We ran r2SCAN+U on BaAg2CuF6 [P21/c] and found that its conventional cell volume is 311.0 Å³ and its number of atoms in the cell is 20.

When α-BaZn2As2 [Pnma] is calculated with DFT (PBEsol), the conventional cell volume is 449.0 Å³, the number of atoms in the cell is 20 and the volume per atom is 22.45 Å³.

When trigonal ZrSn2S2Se4 [P3m1] is calculated with HSE06+D3(BJ), the conventional cell volume (9 atoms) is 211.0 Å³.

We ran revPBE+D3(BJ) on wurtzite zinc telluride and found that its conventional cell volume (Z = 2) is 111.2 Å³.

We ran DFT (r2SCAN) on rhombohedral AgRuO3 [R-3] and found that its conventional cell volume (hexagonal axes, Z = 6) is 380.7 Å³.

We ran PBE+U on triclinic KCrGe3O8 [P-1] and found that its conventional cell volume is 373.9 Å³ and its number of atoms in the cell is 26.

We ran PET-MAD-S 1.6 (machine-learned potential) on monoclinic Ti2VMoC4 [P2/m] and found that its conventional cell volume (Z = 1) is 79.03 Å³.

We ran r2SCAN+rVV10 on monoclinic Na2SrNpCl8 [P2/m] and found that its conventional cell volume is 342.8 Å³, its number of atoms in the cell is 12 and its volume per atom is 28.57 Å³.

When Sm3Co2Ge4 [C2/m] is calculated with DFT (r2SCAN), the conventional cell volume is 355.0 Å³ and the number of atoms in the cell is 18.

We ran DFT (r2SCAN) on La2Ga2Al5 [P4/mmm] and found that its conventional cell volume is 189.5 Å³ and its number of atoms in the cell is 9.

When orthorhombic Ag2HgGeSe2Te2 [Fmm2] is calculated with r2SCAN+rVV10, the conventional cell volume is 923.5 Å³ and the number of atoms in the cell is 32.

We ran PET-OMat-S (machine-learned potential) on FeCo5Al4 [P4/mmm] and found that its conventional cell volume is 116.1 Å³ and its number of atoms in the cell is 10.

When rhombohedral Mg6S5Te [R3] is calculated with DFT (PBEsol), the conventional cell volume (hexagonal axes) is 864.1 Å³, the number of formula units Z is 3 and the volume per atom is 24.00 Å³.

When trigonal MgCu5S3Se3 [P3m1] is calculated with PET-MAD-S 1.6 (machine-learned potential), the conventional cell volume (12 atoms) is 233.9 Å³ and the volume per atom is 19.49 Å³.

We ran r2SCANh on CdCN2 [R-3m] and found that its conventional cell volume (hexagonal axes, 12 atoms) is 157.9 Å³.

When orthorhombic Li3BiZn2O6 [Fddd] is calculated with r2SCAN+rVV10, the conventional cell volume is 953.3 Å³ and the number of atoms in the cell is 96.

We ran DFT (r2SCAN) on tetragonal ThGaSi [I41md] and found that its conventional cell volume (Z = 4) is 256.9 Å³.

When tetragonal TiMo2Pt [P42/mmc] is calculated with DFT (PBEsol), the conventional cell volume is 122.2 Å³ and the number of atoms in the cell is 8.

When cubic Ta2VRh [Fm-3m] is calculated with DFT (r2SCAN), the conventional cell volume (16 atoms) is 249.3 Å³.

We ran hybrid DFT (HSE06) on W3ZnCd2Al6 [Fmmm] and found that its conventional cell volume (Z = 4) is 754.6 Å³.

We ran DFT (r2SCAN) on TiPtPdAu [I-4m2] and found that its conventional cell volume (Z = 2) is 124.3 Å³ and its volume per atom is 15.54 Å³.

When tetragonal V2Pt3Zn [P4/mmm] is calculated with DFT (r2SCAN), the conventional cell volume is 84.65 Å³, the number of formula units Z is 1 and the volume per atom is 14.11 Å³.

When orthorhombic TaPbSe2 [Cmcm] is calculated with DFT (PBEsol), the conventional cell volume is 378.7 Å³, the number of atoms in the cell is 16 and the volume per atom is 23.67 Å³.

We ran MACE-MPA-0 (machine-learned potential) on AuYO2 [P3m1] (remark: doubtful) and found that its conventional cell volume is 66.57 Å³ and its number of atoms in the cell is 4.

When monoclinic WMoSe4 [Pm] is calculated with SevenNet-0+D3(BJ) (machine-learned potential), the conventional cell volume is 120.5 Å³ and the number of atoms in the cell is 6.

When tetragonal Ba2ZrTiO6 [P4mm] is calculated with rigid-ion Morse (force field) (remark: doubtful), the conventional cell volume is 137.7 Å³ and the number of atoms in the cell is 10.

When SbGaS2Se [Cmc21] is calculated with r2SCAN+D3(BJ), the conventional cell volume (20 atoms) is 503.8 Å³.

We ran hybrid DFT (HSE06) on K3InBr4 [I4/mmm] and found that its conventional cell volume is 594.2 Å³ and its number of atoms in the cell is 16.

We ran PET-OMat-S (machine-learned potential) on rhombohedral Nb2NiAl3 [R-3m] and found that its conventional cell volume (hexagonal axes) is 270.6 Å³ and its number of formula units Z is 3.

We ran MACE-MPA-0 (machine-learned potential) on tetragonal YIrNiP2 [I-4m2] and found that its conventional cell volume (Z = 2) is 151.4 Å³.

We ran DFT (r2SCAN) on monoclinic AlB3N2Sb2 [Cm] and found that its conventional cell volume (16 atoms) is 209.3 Å³.

We ran DFT (PBEsol) on rhombohedral AlCu [R-3m] and found that its conventional cell volume (hexagonal axes, 6 atoms) is 80.43 Å³.